Simulation summary

L12 PdAu3 [Pm-3m] | SCAN | unit cell volume (Z = 1) 65.84 Å³
hexagonal Ru3Ga [P6_3/mmc] | PBE | unit cell volume 112.2 Å³ | number of formula units Z 2
rhombohedral ordered Ge0.25Si0.75 [R-3m] | PBE | unit cell volume (hexagonal axes, 24 atoms) 507.6 Å³ | volume per atom 21.15 Å³
tetragonal Y4Mg3Cu [P4/mmm] | r2SCAN | unit cell volume (8 atoms) 207.1 Å³
CdBi2S4 [R-3m] | MACE-MPA-0+D3(BJ) (machine-learned potential) | unit cell volume (hexagonal axes, Z = 3) 506.6 Å³ | volume per atom 24.12 Å³
orthorhombic Li2TiOF4 [Pnma] | r2SCAN+rVV10 | unit cell volume 377.0 Å³ | number of atoms in the cell 32
tetragonal Ta2NbSn2 [P4/mbm] | PBEsol | unit cell volume 193.4 Å³ | number of atoms in the cell 10 | volume per atom 19.34 Å³
InLaYAl [F-43m] | r2SCAN-L | unit cell volume 431.6 Å³ | number of atoms in the cell 16
kesterite Cu2ZnSnSe4 [I-4] | PET-OMat-S+D3(BJ) (machine-learned potential) | unit cell volume (16 atoms) 365.8 Å³
orthorhombic Ag4CuPd5 [Amm2] | r2SCAN | unit cell volume 310.6 Å³ | number of formula units Z 2
orthorhombic Ga3BP3Sb [Amm2] | r2SCAN | unit cell volume 315.8 Å³ | number of atoms in the cell 16
Th2TcOs [Fm-3m] | r2SCAN | unit cell volume 362.7 Å³ | number of formula units Z 4 | volume per atom 22.67 Å³
α-SnSe [Pnma] | HSE06 | unit cell volume (8 atoms) 222.7 Å³
hexagonal Cu2TeSe [P-6m2] | revPBE | unit cell volume 80.30 Å³ | number of formula units Z 1 | volume per atom 20.08 Å³
triclinic NiCo2F8 [P1] | r2SCAN+U | unit cell volume (Z = 2) 294.8 Å³ | volume per atom 13.40 Å³
Au2AgInSb [P3m1] | PBEsol | unit cell volume (Z = 1) 109.6 Å³
rhombohedral MoO3 [R3] | r2SCAN+rVV10 | unit cell volume (hexagonal axes, 48 atoms) 820.8 Å³ | volume per atom 17.10 Å³
B2 LaMg | r2SCAN | unit cell volume (Z = 1) 63.03 Å³
tetragonal Cs2AuCl [P4/mmm] | r2SCAN+rVV10 | unit cell volume (Z = 1) 142.1 Å³
cubic FeSi [Fm-3m] | PET-OMat-S (machine-learned potential) (remark: not the ground state) | unit cell volume 102.5 Å³ | number of atoms in the cell 8
C15 ZrCr2 | rVV10 | unit cell volume (24 atoms) 366.5 Å³ | volume per atom 15.27 Å³
rhombohedral ordered InP0.6As0.4 [R3m] | GFN1-xTB (tight binding) | unit cell volume (hexagonal axes, 30 atoms) 813.6 Å³ | volume per atom 27.12 Å³
CoPtNi2 [P2/m] | SevenNet-0 (machine-learned potential) | unit cell volume (Z = 1) 49.03 Å³
Nb3AlB5 [P-62m] | LDA | unit cell volume 90.18 Å³ | number of atoms in the cell 9
LiNbO3-type ZnTiO3 | PBE | unit cell volume (hexagonal axes) 319.1 Å³ | number of formula units Z 6
Hg4Zn4Se7S [P1] | MACE-MPA-0 (machine-learned potential) | unit cell volume 424.9 Å³ | number of atoms in the cell 16 | volume per atom 26.56 Å³
cubic BPO4 [P-43n] | r2SCAN+rVV10 | unit cell volume (Z = 6) 461.5 Å³
weberite-type Sm3TaO7 [C222_1] | r2SCAN+rVV10 | unit cell volume (Z = 4) 614.7 Å³
trigonal Cs3P2Br9 [P-3m1] | PBEsol | unit cell volume 453.2 Å³ | number of formula units Z 1
rhombohedral RuCo3Si8 [R-3m] | r2SCAN | unit cell volume (hexagonal axes) 470.5 Å³ | number of atoms in the cell 36 | volume per atom 13.07 Å³
cubic VW [Pm-3m] | PBEsol | unit cell volume (Z = 1) 28.36 Å³
orthorhombic Cu2GeSSe2 [Cmc2_1] | r2SCAN+rVV10 | unit cell volume 482.7 Å³ | number of atoms in the cell 24 | volume per atom 20.11 Å³